With DFT (r2SCAN), we obtain for Li4Au2CdAl (P-4m2, no. 115) a field gradient Vzz (Cd) of -1.67 ×10²¹ V/m², a field gradient's asymmetry (Cd) of 0.00, a field gradient Vzz (Al) of 0.40 ×10²¹ V/m², a field gradient's asymmetry (Al) of 0.00, a quadrupole coupling size (Al) of 1.41 MHz and a highest NQR line (Al) of 0.422 MHz.

With DFT (r2SCAN), we obtain for La6In2CO (Fm-3m, no. 225) a field gradient Vzz (La) of -20.3 ×10²¹ V/m², a field gradient's asymmetry (La) of 0.00, a quadrupole coupling size (La) of 101 MHz, a highest NQR line (La) of 21.6 MHz, a field gradient Vzz (In) of 0.00 ×10²¹ V/m² and a field gradient Vzz (C) of 0.00 ×10²¹ V/m².

Calculations on Pr3Ni (Pnma, no. 62) with DFT (r2SCAN) yield a field gradient Vzz (Ni) of 4.99 ×10²¹ V/m², a field gradient's asymmetry (Ni) of 0.18, a quadrupole coupling size (Ni) of 19.6 MHz and a highest NQR line (Ni) of 9.84 MHz.

Calculations on SrAgGa3 (Cmcm, no. 63) with DFT (r2SCAN) yield a field gradient Vzz (Sr) of 1.52 ×10²¹ V/m², a field gradient's asymmetry (Sr) of 0.89, a quadrupole coupling size (Sr) of 11.2 MHz, a highest NQR line (Sr) of 1.75 MHz, a field gradient Vzz (Ag) of 6.28 ×10²¹ V/m² and a field gradient's asymmetry (Ag) of 0.30.

With r2SCAN+rVV10, we obtain for TaNb2Se6 (C2/m, no. 12) a field gradient Vzz (Ta) of -16.8 ×10²¹ V/m², a field gradient's asymmetry (Ta) of 0.21, a quadrupole coupling size (Ta) of 1291 MHz, a highest NQR line (Ta) of 275 MHz, a field gradient Vzz (Nb) of -6.96 ×10²¹ V/m² and a field gradient's asymmetry (Nb) of 0.30.

Calculations on ZrSnS3 (P21/m, no. 11) with r2SCAN+rVV10 yield a field gradient Vzz (Zr) of 3.48 ×10²¹ V/m², a field gradient's asymmetry (Zr) of 0.32, a quadrupole coupling size (Zr) of 14.8 MHz, a highest NQR line (Zr) of 4.36 MHz, a field gradient Vzz (Sn) of 11.2 ×10²¹ V/m² and a field gradient's asymmetry (Sn) of 0.80.

Calculations on Ti2MnRh2CuAl2 (P-4m2, no. 115) with DFT (r2SCAN) yield a field gradient Vzz (Al) of -0.77 ×10²¹ V/m², a field gradient's asymmetry (Al) of 0.59, a quadrupole coupling size (Al) of 2.71 MHz and a highest NQR line (Al) of 0.769 MHz.

With DFT (r2SCAN), we obtain for Zr2CAs (P63/mmc, no. 194) a field gradient Vzz (Zr) of -1.11 ×10²¹ V/m², a field gradient's asymmetry (Zr) of 0.00, a quadrupole coupling size (Zr) of 4.72 MHz, a highest NQR line (Zr) of 1.42 MHz, a field gradient Vzz (C) of 0.15 ×10²¹ V/m² and a field gradient's asymmetry (C) of 0.00.

With DFT (r2SCAN), we obtain for Ca2TeO5 (C2/c, no. 15) a field gradient Vzz (Ca) of -3.05 ×10²¹ V/m², a field gradient's asymmetry (Ca) of 0.94, a quadrupole coupling size (Ca) of 3.01 MHz, a highest NQR line (Ca) of 0.584 MHz, a field gradient Vzz (Te) of 23.2 ×10²¹ V/m² and a field gradient's asymmetry (Te) of 0.08.

With DFT (r2SCAN), we obtain for MgAg2Sb (P4/mmm, no. 123) a field gradient Vzz (Mg) of -0.20 ×10²¹ V/m², a field gradient's asymmetry (Mg) of 0.00, a quadrupole coupling size (Mg) of 0.984 MHz, a highest NQR line (Mg) of 0.295 MHz, a field gradient Vzz (Ag) of -1.21 ×10²¹ V/m² and a field gradient's asymmetry (Ag) of 0.14.

Calculations on Ba3CrS5 (P63/mcm, no. 193) with r2SCAN+rVV10 yield a field gradient Vzz (Ba) of -14.4 ×10²¹ V/m², a field gradient's asymmetry (Ba) of 0.76, a quadrupole coupling size (Ba) of 82.0 MHz, a highest NQR line (Ba) of 44.8 MHz, a field gradient Vzz (Cr) of -0.64 ×10²¹ V/m² and a field gradient's asymmetry (Cr) of 0.00.

With DFT (r2SCAN), we obtain for SrNiCu (P-6m2, no. 187) a field gradient Vzz (Sr) of -5.45 ×10²¹ V/m², a field gradient's asymmetry (Sr) of 0.00, a quadrupole coupling size (Sr) of 40.2 MHz, a highest NQR line (Sr) of 6.70 MHz, a field gradient Vzz (Ni) of 0.49 ×10²¹ V/m² and a field gradient's asymmetry (Ni) of 0.00.

Calculations on Sr2GaBiSb (Pmmn) with r2SCAN+rVV10 yield a field gradient Vzz (Sb) of 21.6 ×10²¹ V/m², a field gradient's asymmetry (Sb) of 0.38, a quadrupole coupling size (Sb) of 284 MHz and a highest NQR line (Sb) of 82.8 MHz.

Calculations on Zr4Nb2Ga3N3 (C2/c, no. 15) with DFT (r2SCAN) yield a field gradient Vzz (Nb) of -0.38 ×10²¹ V/m², a field gradient's asymmetry (Nb) of 0.64, a quadrupole coupling size (Nb) of 2.96 MHz and a highest NQR line (Nb) of 0.476 MHz.

Calculations on Ba2Pt8As (Amm2, no. 38) with DFT (r2SCAN) yield a field gradient Vzz (Ba) of 5.22 ×10²¹ V/m², a field gradient's asymmetry (Ba) of 0.62, a quadrupole coupling size (Ba) of 29.8 MHz, a highest NQR line (Ba) of 15.8 MHz, a field gradient Vzz (As) of 3.95 ×10²¹ V/m² and a field gradient's asymmetry (As) of 0.27.

Calculations on PuNi4Au (F-43m, no. 216) with DFT (r2SCAN) yield a field gradient Vzz (Ni) of -2.35 ×10²¹ V/m², a field gradient's asymmetry (Ni) of 0.03, a quadrupole coupling size (Ni) of 9.21 MHz and a highest NQR line (Ni) of 4.61 MHz.